r²SCAN gives Zn2Li3SbO6 (space group C2/m) a static relative permittivity of 19.0. r²SCAN gives InGa3N4 (space group Cm) (at 300 K) a force from third-order IFCs as % of that from second-order IFCs at classical thermal displacements of 15, a four-phonon percentage of the total scattering rate of heat-carrying phonons of 5 and a percentage contribution of tunneling to thermal conductivity of 0.00. r²SCAN gives MoNbSi (space group P-62m) a small-sphere absorption in water over the 400–700 nm range of 8.2 μm²/μm³ and a small-sphere absorption in water over the 700–1350 nm range of 3.0 μm²/μm³. r²SCAN shifted to the HSE06 gap+SOC predicts that W3Te4Se2 (space group P-6m2) has a refractive index at 589 nm (E ⊥ c) of 4.42 and a c-axis refractive index at 589 nm of 3.52. r²SCAN predicts that indium(III) phosphite (In2(HPO3)3) (space group P63/m) (at 300 K) has a median heat-carrier speed of 2.3 km/s. HSE06+D3(BJ) gives ordered Si0.25Ge0.75SSe (space group Imm2) a volume per atom of 24.3 Å³ per atom. r²SCAN gives ReNd3O7 (space group Cmcm) (remark: 4f levels left out) a calculated E_g of 0.42 eV. r²SCAN gives titanium(IV) selenide (TiSe2) (space group Fd-3m) a Ti–Se nearest-neighbor distance of 2.56 angstrom. r²SCAN gives SrGe2F11 (space group Ima2) a ρ of 3.22 g/cm3. r²SCAN gives Al2Rh4La3 (space group C2/m) a real part of the dielectric constant at a wavelength of 633 nm of 0.76 and an imaginary permittivity ε″ at 633 nm of 20. r²SCAN with HSE06 band edges gives a selenium dopant on a phosphorus site (Se_P) in MgP2 (space group P43212) (site 8b at 0.02 0.02 0.63) an emission linewidth at room temperature for hole capture by the 0 charge state of 0.47 eV. r²SCAN with HSE06 band edges gives a Pr-on-Cu substitution in Cu2MgS4Ti (space group I-42m) (under the most favorable growth conditions for the defect) (remark: further charges may be stable) a defect formation energy at mid-gap of 2.81 eV.